Calculations on Th5GeSb4 in #87 with r2SCAN+rVV10 yield a computed band gap with SOC of 0.00 eV.

Calculations on Tb_{Ca} in tricalcium dinitride (Ca3N2) in #167 (at the chemical potential limit most favorable to the defect) with r2SCAN with HSE06 band edges (remark: further charges may be stable) yield an E_f(q = +1, EF = E_VBM) of -0.93 eV and an E_f(q = 0, EF = E_VBM) of 0.76 eV.

With DFT (r2SCAN), we obtain for Sr4Zn6F19 in #197 (remark: without LO-TO splitting) a highest phonon wavenumber at q = 0 (without LO–TO splitting) of 406 cm⁻¹.

Calculations on BaPdS2 in Cmcm (-2% biaxial strain in the (001) plane) with DFT (r2SCAN) yield an E_strained − E_unstrained of 7.574 meV atom⁻¹ and an average of the two in-plane principal stresses (tension taken as positive) of -2.333 GPa.